LaS2 in Pnma by an optimally tuned hybrid with spin-orbit coupling → calculated energy gap 1.6 eV
Ge3Sn8C in P3m1, +3% biaxial strain in the (0001) plane by PBEsol → N(E) within ~0.4 eV of E_F 0.197 states/eV per atom, strain energy per atom 14.26 meV/atom, average in-plane normal stress (+ tensile, − compressive) 2.641 GPa
P63mc AlN(10-10) on P42/mnm SnO2(100) by r2SCAN+rVV10 with HSE06 band edges → VBM of AlN relative to SnO2 0.514 eV, CBM of AlN relative to SnO2 3.30 eV
C15H14N4O in P21 by r2SCAN+rVV10 → calculated lowest direct bandgap 2.69 eV
TlZnAsO4 in P21 by r2SCAN → elastic stiffness constant C46 1.1 GPa
Bi2Ge2S5 in P-3m1 by HSE06 + SOC → Seebeck tensor component S_aa at 300 K without doping -284 uV/K, Seebeck tensor component S_aa at 600 K without doping -81 uV/K, Seebeck coefficient S_c of the undoped material at 300 K 825 uV/K, Seebeck coefficient S_c of the undoped material at 600 K 595 uV/K, Seebeck coefficient S_c of the undoped material at 900 K 468 uV/K
Cs3Sc2NpSe6 in C2/m by r2SCAN+rVV10 → average QTAIM atomic volume of Cs 35.8 Å3, average QTAIM atomic volume of Sc 11.2 Å3, average QTAIM atomic volume of Np 22.1 Å3, average QTAIM atomic volume of Se 35.6 Å3
Al3CoNi2 in P4/mmm by PBEsol → lowest zone-centre optic mode frequency (negative when imaginary) 150.3 1/cm
Y2Ti2O5S2 in I4/mmm by r2SCAN → vibrational contribution to the free energy at 50 K 59 meV/atom, vibrational contribution to the free energy at 100 K 58 meV/atom, vibrational contribution to the free energy at 200 K 48 meV/atom, vibrational contribution to the free energy at 298 K 30 meV/atom, vibrational contribution to the free energy at 600 K -61 meV/atom, vibrational contribution to the free energy at 1000 K -240 meV/atom
Ca3Fe4V6O24 in P-1 by HSE06 → calculated lowest direct bandgap 3.76 eV
Ag2Au3Zn3 in Immm by r2SCAN → interband ε_2 at 3 eV 5.5, interband ε_2 at 5 eV 4.1
SrZrN2 in R-3m by r2SCAN → K_0 162 GPa
Zr2CoAs2 in P63/mmc by r2SCAN → mass density 7.457 g cm⁻³, mean nearest-neighbour (NN) spacing 2.561 angstrom, lattice parameter a 3.995 angstrom, cell parameter along the c axis 12.61 angstrom, ⟨d⟩ from the Co site to its 3 NNs 2.307 angstrom
YOF in Pnma by r2SCAN → frequency of the most intense IR-active phonon 389 1/cm, integrated molar absorption coefficient of the strongest IR band 604 km/mol, sum of IR intensities 1740 km/mol, ω_LO,max 635 1/cm
Y4Bi2PTe in P2/m by r2SCAN+rVV10 → elastic stiffness constant C44 59.9 GPa, elastic stiffness constant C55 58.1 GPa, elastic stiffness constant C66 44.5 GPa, elastic stiffness constant C15 -18.8 GPa, elastic stiffness constant C25 20.3 GPa, elastic stiffness constant C35 -0.1 GPa
Ag2NCl3 in C2/m by r2SCAN+rVV10 → number of 4d electrons per silver atom in filled states 9.7, Ag 4d-band center vs. VBM (occupied states) -2.84 eV, number of 2p electrons per nitrogen atom in filled states 3.1, N 2p-band center vs. VBM (occupied states) -6.54 eV, number of 3p electrons per chlorine atom in filled states 5.5, Cl 3p-band center vs. VBM (occupied states) -2.77 eV
AlRu2O6 in P321 by r2SCAN → volume scaling exponent of the magnetic moment 0.77, K 244 GPa
Fe3Rh4Si in I4/mmm by r2SCAN + SOC → MAE/V -0.91 MJ/m³, anisotropy energy E_ani -0.20 meV per magnetic atom, μ₀M_spin 1.39 T
In4Sn in C2/m, Pb substituting for Sn, 1 in 6 by vdW-DF3-opt1 (remark: doubtful: it includes the strain energy of another functional's geometry) → substitutional energy 0.2 eV
TiMnNiGa in F-43m by r2SCAN → net magnetic moment μ 0.0 μB/atom
CaB4 in P4/mbm by r2SCAN → mass density 2.65 g cm⁻³, decomposition energy (negative if stable) -19 meV/atom, cohesive energy per atom 5.84 eV atom⁻¹, D(E_F) 0.13 per eV per atom
NiInGaF6(11-20) in P312, outermost layer F, subsurface F by r2SCAN+U → F surface-atom displacement along the outward normal, referenced to the slab center -0.15 angstrom
thorite (ThSiO4) by MPB, on r2SCAN with the gap of HSE06 → short-wavelength limit of anomalous group-velocity dispersion in a waveguide 537 nm
NiRhAuSn in F-43m by r2SCAN → Drude plasma energy ħΩ_p 5.75 eV, rms Fermi velocity ⟨v_F²⟩^(1/2) 5.49 ×10⁵ m/s, ρ·λ 8.84 ×10⁻¹⁶ Ω m²
Zn5Si2O8(O2) in C2221 by r2SCAN → calculated lowest direct bandgap 2.30 eV
Ca3VO6 in Cmc21 by harmonic phonons (r2SCAN, with PBEsol+U's Born charges) → min. optical phonon freq. at Γ (DFT-r2SCAN, neg. if imag.) 103 1/cm, largest vibrational wavenumber at the Brillouin-zone centre (r2SCAN, LO shift omitted) 866 1/cm, lowest phonon frequency at cell-doubling wave vectors from r2SCAN (negative values denote imaginary modes) 36 1/cm, r²SCAN maximum phonon frequency ω_max 884 1/cm
C17H12Cl2FeO in P-1 by r2SCAN+rVV10 → formation energy 0.0 eV atom⁻¹
Zr3Au2Zn9 in Immm by r2SCAN → D(E_F) 0.41 per eV per atom
HfSnS2Te2 in Imma, -2.4% biaxial strain in the (001) plane by r2SCAN → N(E) within ~0.4 eV of E_F 0.266 states/eV per atom, strain energy per atom 6.130 meV/atom, average in-plane normal stress (+ tensile, − compressive) -1.483 GPa
SrZrPd6 in P4/mmm by r2SCAN → formation energy -0.6 eV atom⁻¹
C4H10CuN12 in P21/c by HSE06 → calculated lowest direct bandgap 3.58 eV
Mo2CrN in P63/mmc by AM05 (remark: doubtful: it includes the strain energy of another functional's geometry) → formation energy 0.1 eV atom⁻¹